Simulation summary

| Formula | Symmetry | experimental value | Functional | Remark | Incompressibility [GPa] |
|---|---|---|---|---|---|
| Bi4O4TeSe | Cmmm | - | PET-OMAD-S (machine-learned potential) | - | 80 |
| Ca3 Cr2 La1 O12 Ti2 | P1, No. 1 | - | r2SCAN+U | - | 190 |
| Mn1 O3 Pb1 | P6₃/mmc, No. 194 | - | r2SCAN+U | - | 142 |
| La3GaO | Pm-3m | - | r2SCAN+rVV10 | - | 75 |
| B2 Zr1 | I4₁/amd, No. 141 | B2 Zr1 (P6/mmm): bulk modulus 218 GPa | r2SCAN meta-GGA | - | 246 |
| Y5Ni2Ga | I4/mcm | - | r2SCAN meta-GGA | - | 62 |
| C2 Ga2 Mo3 Nb1 | P3m1, No. 156 | - | r2SCAN meta-GGA | - | 198 |
| wurtzite HgSe | - | HgSe (F-43m): bulk modulus 53.8 GPa | PET-OMat-S (machine-learned potential) | - | 39 |
| Br1 H3 Se1 | R3m, No. 160 | - | rev-vdW-DF2 | doubtful: it relaxed to a cell whose proportions differ from the given one's by over 8% | 17 |
| Fe9 Hf1 Mo2 | R3̄m, No. 166 | - | r2SCAN meta-GGA | - | 184 |
| ordered Ta₀.₇₅Nb₀.₂₅ | Fm3̄m, No. 225 | - | r2SCAN meta-GGA | - | 196 |
| EuZnAsF | P4/nmm | - | r2SCAN meta-GGA | - | 62 |
| Mn3Te2Cl4 | P21/c | - | r2SCAN+rVV10 | - | 25 |
| TlAgZn2As2Se4S2 | I222 | - | r2SCAN meta-GGA | - | 33 |
| ordered HgS₀.₅Se₀.₅ | I4̄2d, No. 122 | - | PET-OMAD-S (machine-learned potential) | - | 54 |
| B4 Ni1 O7 | Ama2, No. 40 | - | r2SCAN+U | - | 216 |
| ZrCuAgZn | F-43m | - | r2SCAN meta-GGA | - | 127 |
| takedaite (Ca₃(BO₃)₂) | - | - | r2SCAN meta-GGA | - | 97 |
| Au2 Ca1 Ga2 Zn1 | P3̄m1, No. 164 | - | r2SCAN meta-GGA | - | 78 |
| Al5Si | Cmmm | - | r2SCAN meta-GGA | - | 92 |
| Bi6 O12 Se1 | R3̄, No. 148 | - | r2SCAN meta-GGA | - | 77 |
| Ge1 S2 | P4₂/nmc, No. 137 | Ge1 S2 (amorphous): bulk modulus 13.5 GPa | r2SCAN+rVV10 | - | 25 |
| Co4 Mn1 Si2 V1 | R3̄m, No. 166 | - | r2SCAN meta-GGA | - | 232 |
| RhCo2Ni2Al5 | P4/mmm | - | MACE-MPA-0 (machine-learned potential) | - | 184 |